DFT results

We ran WC on Al4B3Sb7 (space group #44) (remark: doubtful) and found that its electron band mass is 0.19 m₀.

We ran DFT (r2SCAN) on BaCaAl4O8 (space group Imm2) and found that its electric field gradient Vzz at Ba is -11.3 ×10²¹ V/m², its Ba-site field-gradient asymmetry parameter is 0.13, its unsigned quadrupole coupling constant (QCC) of Ba is 64.3 MHz, its max. NQR freq. (Ba) is 32.3 MHz, its electric field gradient Vzz at Ca is -2.80 ×10²¹ V/m² and its Ca-site field-gradient asymmetry parameter is 0.34.

When interstitial H (H_i) in AgTaS3 (space group #62) is calculated with r²SCAN, against HSE06's band edges, the formation energy of H_i⁺ at the VBM is 0.03 eV.

When Cd2OSe (space group P3m1) (at 1 GPa) is calculated with rev-vdW-DF2, the wavenumber of the lowest-lying optical phonon at the Brillouin zone centre (negative if imaginary) is 34.51 1/cm.

When YbPd3B (space group #221) is calculated with DFT (r2SCAN), the calculated band gap including spin-orbit coupling is 0.00 eV.

When Zr2Pt2InBi (space group I-42d) is calculated with DFT (r2SCAN), the E_above_hull is 0.0 meV/atom, the cohesive energy is 5.54 eV/atom, the mass per unit volume is 11.12 g cm⁻³ and the spin-orbit-corrected formation energy per atom is -0.944 eV/atom.

We ran DFT (r2SCAN) on the (0001) facet of Ba2BiIrO6 (space group #148) and found that its surface energy γ is 0.6 J/m².

When CuPdO2 (space group #131) is calculated with r²SCAN+U, the maximum on-site magnetic moment is 0.62 Bohr magnetons, the magnetization is 0.00 T and the min(E_non-FM) − EFM is -52.2 meV per magnetic atom.

We ran hybrid DFT (HSE06) on KNaCu6S4 (space group #166) and found that its calculated electronic band gap is 2.0 eV.

When a neutral Pt monovacancy (V_Pt) in W2Ir5Pt (space group #38) (32 atoms/cell) is calculated with revTPSS, the electronic density of states near the Fermi level (within about 0.4 eV) is 0.626 states/eV per atom.

We ran r²SCAN+rVV10 on Cu(100) [Fm-3m] with a NbIr(110) [P4/mmm] overlayer and found that its work per unit area to separate the interface into two free surfaces is 3.98 J/m², its shortest distance across the interface is 2.49 Å and its ΔΦ (film relative to the substrate) is 0.07 eV.

When Ca2GaAlO5 (space group #46) is calculated with DFT (r2SCAN), the static εr is 12.

We ran r²SCAN+rVV10 shifted to the HSE06 gap on C18H16N2 (space group #2) and found that its lowest photon energy with direct absorption coefficient α_dir ≥ 1 μm⁻¹ is 3.09 eV, its calculated offset of the absorption onset above the band gap is 0.21 eV, its lowest photon energy with direct absorption coefficient α_dir ≥ 10 μm⁻¹ is 3.16 eV, its absorption coefficient at 589 nm from direct transitions is 0.00 per μm and its maximum theoretical PV efficiency for a 0.5-micrometer-thick absorber (direct absorption only) is 3.1 %.

We ran DFT (r2SCAN) on the 121Sb Mössbauer spectrum of HfTi2Pd4Sb4 (space group #121) and found that its ⟨δ⟩ relative to InSb is 1.74 mm/s.

When amorphous Y0.8Al0.2O1.5 on 4H-SiC is calculated with r²SCAN with hybrid band edges (remark: a learned potential made the glass), the valence band offset (VBO, barrier for holes from the semiconductor into the insulator) is 2.746 eV.

We ran r²SCAN+U on LiFeSi2O6 clinopyroxene (space group #14) (600 K) and found that its size of cubic forces relative to harmonic forces in per cent for classical thermal motion is 20, its percent 4-phonon contribution to τ⁻¹ of heat-carrying phonons is 19 and its coherence contribution to lattice thermal conductivity in percent is 37.

We ran HSE06 with spin–orbit coupling on holes in TiSnO4 (space group #109) and found that its Seebeck coefficient α for a doping density of 1e+18/cm³ at room temperature is 561 uV/K, its Seebeck coefficient α for a doping density of 1e+19/cm³ at room temperature is 364 uV/K, its Seebeck coefficient α for a doping density of 1e+20/cm³ at room temperature is 177 uV/K and its Seebeck coefficient α for a doping density of 1e+21/cm³ at room temperature is 51 uV/K.

We ran PBEsol+DMFT on HfPdHg2 (space group #123) and found that its calculated electronic band gap is 0.0 eV.

When CsRb3TlBr5 (space group #1) is calculated with DFT (PBEsol), the volume per atom is 40 Å^3/atom.

We ran perturbation theory (r²SCAN) on InTeS (space group #14) and found that its AMSET input high-frequency relative permittivity is 11.0.

We ran DFT (r2SCAN) on HfTiSi (space group #129) and found that its 11 component of the elastic stiffness tensor in Voigt notation is 192 GPa, its 12 component of the elastic stiffness tensor in Voigt notation is 139 GPa, its 13 component of the elastic stiffness tensor in Voigt notation is 79.5 GPa, its 33 component of the elastic stiffness tensor in Voigt notation is 320 GPa, its 44 component of the elastic stiffness tensor in Voigt notation is 98.1 GPa and its 66 component of the elastic stiffness tensor in Voigt notation is 137 GPa.

When C12H8CuIN4 (space group #2) is calculated with r²SCAN+rVV10, the mh* (∥ a) is 1.5 m₀.

We ran DFT (r2SCAN) on HfTaSn (space group I4/mmm) and found that its plasma energy is 3.74 eV, its RMS Fermi velocity is 5.19 ×10⁵ m/s, its ρ·λ is 18.9 ×10⁻¹⁶ Ω m², its minimum plasma energy ħω_p is 3.64 eV, its largest intraband plasma frequency is 3.79 eV and its resistivity scaling figure of merit ρλ for the best axis is 18.6 ×10⁻¹⁶ Ω m².

When HfRh4Zn2In (space group #123) is calculated with DFT (r2SCAN), the superconducting Tc for a Coulomb pseudopotential of 0.10 is 0.00 K and the superconducting Tc for a Coulomb pseudopotential of 0.16 is 0.00 K.